r2SCAN predicts that Ba₃SrY₈Cu₄O₂₀ (space group Pm, no. 6) has a Pugh's ductility index (B/G) of 1.94, a longitudinal sound velocity vL of 6.08 km/s, a shear sound velocity of 3.36 km/s, a Debye-averaged speed of sound of 3.75 km/s, a θ_Debye of 468 K and a minimum phonon thermal conductivity of 1.3 W/m·K.

r²SCAN+rVV10 gives C12H12CuN12 (space group C2/c) a Pugh's ductility index (B/G) of 2.46, a longitudinal sound velocity vL of 3.85 km/s, a shear sound velocity of 1.98 km/s, a Debye-averaged speed of sound of 2.21 km/s, a θ_Debye of 310 K and a minimum phonon thermal conductivity of 0.96 W/m·K.

r²SCAN+rVV10 gives AgGa(IO₃)₄ (space group P1̄, no. 2) a Pugh's ductility index (B/G) of 1.80, a longitudinal sound velocity vL of 3.72 km/s, a shear sound velocity of 2.10 km/s, a Debye-averaged speed of sound of 2.33 km/s, a θ_Debye of 288 K and a minimum phonon thermal conductivity of 0.75 W/m·K.

r²SCAN+U gives BiCoFeO5 (space group Pbam) (remark: metallic, and in good metals electrons carry most of the heat) a Pugh's ductility index (B/G) of 2.34, a longitudinal sound velocity vL of 5.87 km/s, a shear sound velocity of 3.06 km/s, a Debye-averaged speed of sound of 3.43 km/s, a θ_Debye of 457 K and a minimum phonon thermal conductivity of 1.3 W/m·K.

r²SCAN+rVV10 gives Ca₂Bi (space group I4/mmm, no. 139) a Pugh's ductility index (B/G) of 1.29, a longitudinal sound velocity vL of 3.84 km/s, a shear sound velocity of 2.37 km/s, a Debye-averaged speed of sound of 2.61 km/s, a θ_Debye of 244 K and a minimum phonon thermal conductivity of 0.47 W/m·K.

r²SCAN+rVV10 predicts that RbPt₂Se₃ (space group R3̄m, no. 166) has a Pugh's ductility index (B/G) of 1.99, a longitudinal sound velocity vL of 2.73 km/s, a shear sound velocity of 1.50 km/s, a Debye-averaged speed of sound of 1.67 km/s, a θ_Debye of 167 K and a minimum phonon thermal conductivity of 0.36 W/m·K.

r2SCAN gives ScGaAl (space group P63/mmc) (remark: metallic, and in good metals electrons carry most of the heat) a Pugh's ductility index (B/G) of 1.31, a longitudinal sound velocity vL of 6.45 km/s, a shear sound velocity of 3.97 km/s, a Debye-averaged speed of sound of 4.38 km/s, a θ_Debye of 501 K and a minimum phonon thermal conductivity of 1.2 W/m·K.

r2SCAN predicts that La₈PdZn₂ (space group C2/m, no. 12) (remark: metallic, and in good metals electrons carry most of the heat) has a Pugh's ductility index (B/G) of 2.95, a longitudinal sound velocity vL of 2.84 km/s, a shear sound velocity of 1.37 km/s, a Debye-averaged speed of sound of 1.54 km/s, a θ_Debye of 147 K and a minimum phonon thermal conductivity of 0.32 W/m·K.

r2SCAN predicts that Ca₂Ag₆Ga (space group R3̄m, no. 166) (remark: metallic, and in good metals electrons carry most of the heat) has a Pugh's ductility index (B/G) of 3.34, a longitudinal sound velocity vL of 3.71 km/s, a shear sound velocity of 1.72 km/s, a Debye-averaged speed of sound of 1.93 km/s, a θ_Debye of 210 K and a minimum phonon thermal conductivity of 0.53 W/m·K.

r2SCAN predicts that Ba₂Mg₃Au₂ (space group C2/m, no. 12) (remark: metallic, and in good metals electrons carry most of the heat) has a Pugh's ductility index (B/G) of 2.22, a longitudinal sound velocity vL of 2.97 km/s, a shear sound velocity of 1.58 km/s, a Debye-averaged speed of sound of 1.76 km/s, a θ_Debye of 171 K and a minimum phonon thermal conductivity of 0.36 W/m·K.

r²SCAN+rVV10 predicts that wurtz-stannite AgCd₂GaSe₄ has a Pugh's ductility index (B/G) of 3.68, a longitudinal sound velocity vL of 3.69 km/s, a shear sound velocity of 1.65 km/s, a Debye-averaged speed of sound of 1.86 km/s, a θ_Debye of 186 K and a minimum phonon thermal conductivity of 0.44 W/m·K.

r2SCAN predicts that SrAuTeO₆ (space group C2, no. 5) has a Pugh's ductility index (B/G) of 2.29, a longitudinal sound velocity vL of 4.82 km/s, a shear sound velocity of 2.53 km/s, a Debye-averaged speed of sound of 2.83 km/s, a θ_Debye of 344 K and a minimum phonon thermal conductivity of 0.92 W/m·K.

r2SCAN predicts that CuMgSnS4 (space group Imma) has a Pugh's ductility index (B/G) of 2.74, a longitudinal sound velocity vL of 5.23 km/s, a shear sound velocity of 2.59 km/s, a Debye-averaged speed of sound of 2.91 km/s, a θ_Debye of 320 K and a minimum phonon thermal conductivity of 0.79 W/m·K.

r2SCAN predicts that Sc₃Te₂ (space group Pnma, no. 62) (remark: metallic, and in good metals electrons carry most of the heat) has a Pugh's ductility index (B/G) of 1.65, a longitudinal sound velocity vL of 4.99 km/s, a shear sound velocity of 2.89 km/s, a Debye-averaged speed of sound of 3.20 km/s, a θ_Debye of 331 K and a minimum phonon thermal conductivity of 0.72 W/m·K.

r2SCAN predicts that BaRuF₆ (space group P1̄, no. 2) has a Pugh's ductility index (B/G) of 1.88, a longitudinal sound velocity vL of 3.75 km/s, a shear sound velocity of 2.09 km/s, a Debye-averaged speed of sound of 2.33 km/s, a θ_Debye of 286 K and a minimum phonon thermal conductivity of 0.75 W/m·K.

r2SCAN predicts that AgTaS₃ (space group Cmcm, no. 63) has a Pugh's ductility index (B/G) of 2.40, a longitudinal sound velocity vL of 4.59 km/s, a shear sound velocity of 2.38 km/s, a Debye-averaged speed of sound of 2.66 km/s, a θ_Debye of 299 K and a minimum phonon thermal conductivity of 0.74 W/m·K.

r2SCAN gives MgCrSn₄ (space group I4/mcm, no. 140) (remark: metallic, and in good metals electrons carry most of the heat) a Pugh's ductility index (B/G) of 1.97, a longitudinal sound velocity vL of 3.64 km/s, a shear sound velocity of 2.00 km/s, a Debye-averaged speed of sound of 2.23 km/s, a θ_Debye of 233 K and a minimum phonon thermal conductivity of 0.52 W/m·K.

r2SCAN predicts that chalcopyrite ZnSnN2 (space group I-42d) has a Pugh's ductility index (B/G) of 2.21, a longitudinal sound velocity vL of 6.10 km/s, a shear sound velocity of 3.24 km/s, a Debye-averaged speed of sound of 3.62 km/s, a θ_Debye of 453 K and a minimum phonon thermal conductivity of 1.2 W/m·K.

r2SCAN predicts that Cu₂F₅ (space group C2/c, no. 15) has a Pugh's ductility index (B/G) of 1.87, a longitudinal sound velocity vL of 5.03 km/s, a shear sound velocity of 2.81 km/s, a Debye-averaged speed of sound of 3.13 km/s, a θ_Debye of 418 K and a minimum phonon thermal conductivity of 1.2 W/m·K.

r²SCAN+rVV10 predicts that Sr₆N₂Te₃ (space group R3̄c, no. 167) has a Pugh's ductility index (B/G) of 1.50, a longitudinal sound velocity vL of 4.10 km/s, a shear sound velocity of 2.43 km/s, a Debye-averaged speed of sound of 2.70 km/s, a θ_Debye of 261 K and a minimum phonon thermal conductivity of 0.53 W/m·K.

r²SCAN+rVV10 predicts that CaF (space group P4/nmm) (remark: metallic, and in good metals electrons carry most of the heat) has a Pugh's ductility index (B/G) of 1.88, a longitudinal sound velocity vL of 5.57 km/s, a shear sound velocity of 3.11 km/s, a Debye-averaged speed of sound of 3.46 km/s, a θ_Debye of 371 K and a minimum phonon thermal conductivity of 0.85 W/m·K.

r²SCAN+rVV10 gives C₁₄H₁₀Br₂Cu₂N₄ (space group C2/c, no. 15) a Pugh's ductility index (B/G) of 1.88, a longitudinal sound velocity vL of 3.08 km/s, a shear sound velocity of 1.72 km/s, a Debye-averaged speed of sound of 1.91 km/s, a θ_Debye of 250 K and a minimum phonon thermal conductivity of 0.70 W/m·K.

r2SCAN gives Eu₅Pd₂ (space group C2/c, no. 15) (remark: metallic, and in good metals electrons carry most of the heat) a Pugh's ductility index (B/G) of 2.22, a longitudinal sound velocity vL of 2.54 km/s, a shear sound velocity of 1.35 km/s, a Debye-averaged speed of sound of 1.51 km/s, a θ_Debye of 142 K and a minimum phonon thermal conductivity of 0.29 W/m·K.

r²SCAN+U predicts that wolframite NiWO₄ has a Pugh's ductility index (B/G) of 2.34, a longitudinal sound velocity vL of 5.89 km/s, a shear sound velocity of 3.07 km/s, a Debye-averaged speed of sound of 3.44 km/s, a θ_Debye of 464 K and a minimum phonon thermal conductivity of 1.4 W/m·K.

r2SCAN gives Mg₃NiAl₃Si₂ (space group P6̄2m, no. 189) (remark: metallic, and in good metals electrons carry most of the heat) a Pugh's ductility index (B/G) of 1.64, a longitudinal sound velocity vL of 7.27 km/s, a shear sound velocity of 4.22 km/s, a Debye-averaged speed of sound of 4.68 km/s, a θ_Debye of 549 K and a minimum phonon thermal conductivity of 1.4 W/m·K.

r2SCAN predicts that ScTi4N6 (space group Cmcm) (remark: metallic, and in good metals electrons carry most of the heat) has a Pugh's ductility index (B/G) of 1.56, a longitudinal sound velocity vL of 9.74 km/s, a shear sound velocity of 5.73 km/s, a Debye-averaged speed of sound of 6.35 km/s, a θ_Debye of 875 K and a minimum phonon thermal conductivity of 2.5 W/m·K.

r2SCAN gives MgZn₂IrO₆ (space group R3, no. 146) a Pugh's ductility index (B/G) of 2.38, a longitudinal sound velocity vL of 6.13 km/s, a shear sound velocity of 3.18 km/s, a Debye-averaged speed of sound of 3.56 km/s, a θ_Debye of 484 K and a minimum phonon thermal conductivity of 1.5 W/m·K.

In the lab, KZnF3 (Pm-3m) shows a longitudinal speed of sound of 5.733 km/s (perovskite, 295 K, Hill average of measured single-crystal constants, ultrasonic pulse), a transverse speed of sound of 3.121 km/s (perovskite, 295 K, Hill average of measured single-crystal constants, ultrasonic pulse) and a Debye temperature of 437.3 K (perovskite, 295 K, from elastic constants, Hill average of measured single-crystal constants, ultrasonic pulse). r2SCAN gives cubic perovskite KZnF₃ a Pugh's ductility index (B/G) of 2.12, a longitudinal sound velocity vL of 5.84 km/s, a shear sound velocity of 3.14 km/s, a Debye-averaged speed of sound of 3.51 km/s, a θ_Debye of 441 K and a minimum phonon thermal conductivity of 1.2 W/m·K.

r2SCAN predicts that Zr₄Ni₂S (space group C2/m, no. 12) (remark: metallic, and in good metals electrons carry most of the heat) has a Pugh's ductility index (B/G) of 2.58, a longitudinal sound velocity vL of 5.49 km/s, a shear sound velocity of 2.77 km/s, a Debye-averaged speed of sound of 3.11 km/s, a θ_Debye of 351 K and a minimum phonon thermal conductivity of 0.88 W/m·K.

r2SCAN predicts that Nb₂V₃Ir (space group P6₃/mmc, no. 194) (remark: metallic, and in good metals electrons carry most of the heat) has a Pugh's ductility index (B/G) of 2.49, a longitudinal sound velocity vL of 6.03 km/s, a shear sound velocity of 3.09 km/s, a Debye-averaged speed of sound of 3.46 km/s, a θ_Debye of 415 K and a minimum phonon thermal conductivity of 1.1 W/m·K.

r2SCAN gives SrNiRuP₂ (space group I4̄m2, no. 119) (remark: metallic, and in good metals electrons carry most of the heat) a Pugh's ductility index (B/G) of 2.22, a longitudinal sound velocity vL of 4.91 km/s, a shear sound velocity of 2.60 km/s, a Debye-averaged speed of sound of 2.91 km/s, a θ_Debye of 332 K and a minimum phonon thermal conductivity of 0.83 W/m·K.

r2SCAN gives AuAl₅S₈ (space group F4̄3m, no. 216) a Pugh's ductility index (B/G) of 2.55, a longitudinal sound velocity vL of 6.22 km/s, a shear sound velocity of 3.16 km/s, a Debye-averaged speed of sound of 3.54 km/s, a θ_Debye of 399 K and a minimum phonon thermal conductivity of 1.0 W/m·K.